DFT results

We ran optB88-vdW on wurtzite boron antimonide and found that its unit cell volume is 74.79 Å³, its number of atoms in the cell is 4 and its volume per atom is 18.70 Å³. We ran r2SCAN meta-GGA on cobalt monosilicide (CoSi) (Pnma) and found that its volume of the unit cell (8 atoms) is 90.80 Å³ and its volume per atom is 11.35 Å³. We ran r2SCAN meta-GGA on D022 TaPd3 and found that its volume of the conventional unit cell (Z = 2) is 121.9 Å³. When AuAg2Sn (Amm2) is calculated with DFT (PBE), the volume of the unit cell (Z = 4) is 311.6 Å³. When Cu2SiO3 (Cmc21) is calculated with r2SCAN meta-GGA, the cell volume is 286.3 Å³, the number of formula units Z is 4 and the volume per atom is 11.93 Å³. When C6H4F8N2O6 (P-1) is calculated with r2SCAN+rVV10, the volume of the unit cell (26 atoms) is 263.5 Å³. When Rb2K2AuBr2Cl (P2/m) is calculated with HSE06 hybrid DFT, the cell volume V is 314.0 Å³, the number of formula units Z is 1 and the volume per atom is 39.25 Å³. When SrZn2P2 (P-3m1) is calculated with DFT (PBEsol), the unit cell volume is 99.14 Å³, the number of atoms in the cell is 5 and the volume per atom is 19.83 Å³. When Ga2TeSe (C2/m) is calculated with r2SCAN+D3(BJ), the cell volume V (32 atoms) is 886.0 Å³ and the volume per atom is 27.69 Å³. When CaZnTi2O6 (P4/mmm) is calculated with MACE-MPA-0 (machine-learned potential), the unit cell volume (10 atoms) is 115.5 Å³. We ran HSE06 hybrid DFT on Mn5Al6 (Immm) (remark: doubtful) and found that its unit cell volume (Z = 2) is 346.1 Å³ and its volume per atom is 15.73 Å³. When sodium phosphorodithioate (Na3PO2S2) (Pnma) is calculated with r2SCAN meta-GGA, the unit cell volume (32 atoms) is 584.0 Å³. We ran r2SCAN meta-GGA on CuNbF6 (P312) and found that its conventional cell volume is 106.4 Å³ and its number of atoms in the cell is 8. We ran r2SCAN meta-GGA on Li9Cr2N7 (R3) and found that its cell volume V (hexagonal axes) is 529.2 Å³ and its number of formula units Z is 3. We ran DFT-LDA on hcp metallic silver and found that its cell volume (2 atoms) is 32.39 Å³. We ran PET-OMAD-S (machine-learned potential) on Nb6C5N (P-31m) and found that its unit cell volume is 130.2 Å³ and its number of atoms in the cell is 12. When Nb2Os3Sn2 (R3m) is calculated with mBEEF, the volume of the unit cell (hexagonal axes) is 364.6 Å³, the number of atoms in the cell is 21 and the volume per atom is 17.36 Å³. When Cu2InBSe4 (I-4) is calculated with DFT (PBEsol), the conventional cell volume (16 atoms) is 322.1 Å³. We ran PET-OMat-S (machine-learned potential) on W2CoB2 (Immm) and found that its cell volume V is 103.3 Å³ and its number of atoms in the cell is 10. When B2SbAs (R3m) is calculated with DFT (PBEsol), the cell volume V (hexagonal axes) is 378.1 Å³ and the number of formula units Z is 6. When Pd4Pt (Fmmm) is calculated with EAM (force field), the unit cell volume (Z = 4) is 293.9 Å³. When Bi2O3 (Pa-3) is calculated with r2SCAN+rVV10, the volume of the unit cell (80 atoms) is 1414 Å³. When Y4CSeS2 (P2/m) is calculated with r2SCAN meta-GGA, the unit cell volume is 167.0 Å³ and the number of formula units Z is 1. We ran Stillinger-Weber (force field) on Zn3CdHgSeTe4 (Pm) and found that its conventional cell volume (20 atoms) is 583.3 Å³ and its volume per atom is 29.17 Å³. When HfAu3 (Pmmn) is calculated with r2SCAN+D4, the unit cell volume is 142.5 Å³, the number of atoms in the cell is 8 and the volume per atom is 17.81 Å³. We ran r2SCAN meta-GGA on MgHgZnSe3 (Pmm2) and found that its volume of the conventional unit cell is 312.7 Å³ and its number of atoms in the cell is 12. We ran DFT (PBEsol) on ruthenium monosilicide (RuSi) (P4/nmm) and found that its unit cell volume (4 atoms) is 52.33 Å³. When SiGe5C6 (P31m) is calculated with GFN1-xTB (tight binding), the conventional cell volume (12 atoms) is 151.9 Å³. When RbCuBeTe2 (I-4m2) is calculated with r2SCAN+rVV10, the unit cell volume is 259.4 Å³, the number of formula units Z is 2 and the volume per atom is 25.94 Å³. When Zn16Si16Sb31As (C2) is calculated with HSEsol, the conventional cell volume is 3405 Å³ and the number of formula units Z is 2. When Ag15Mg8InGe8Se32 (P2) is calculated with HSEsol, the volume of the conventional unit cell is 1619 Å³, the number of atoms in the cell is 64 and the volume per atom is 25.30 Å³. We ran r2SCAN meta-GGA on Ca3Ni2Be2P4 (P-3m1) and found that its unit cell volume is 187.1 Å³ and its number of formula units Z is 1.